Cu2GaAlO4 (space group P-3m1, #164), temperature: 300, bands: hse06, carriers: holes, doping: 19; AMSET (r2SCAN's bands fitted to HSE06's, with spin-orbit coupling); AMSET thermopower at 300 K for 10¹⁹ cm⁻³ hole doping 576 uV/K; (S²σ)_max for hole doping (AMSET, T = 300 K) 77.9 μW/(cm K²); (S²σ)_max for hole doping along the highest-PF axis (AMSET, T = 300 K) 106.8 μW/(cm K²); p-type power factor anisotropy at 300 K (AMSET, best-axis peak over worst-axis value at the same doping) 5.2; maximum p-type thermoelectric figure of merit at 300 K (assumed κL) 1.24